Calculated properties

Ag₂AlF₅ [Immm] was studied in r2SCAN meta-GGA, where its vibrational entropy (50 K) equals 28.8 J/(mol K), its vibrational entropy (100 K) equals 76.8 J/(mol K), its vibrational entropy (200 K) equals 158.4 J/(mol K), its vibrational entropy (298 K) equals 220.8 J/(mol K), its vibrational entropy (600 K) equals 347.2 J/(mol K) and its vibrational entropy (1000 K) equals 445.6 J/(mol K).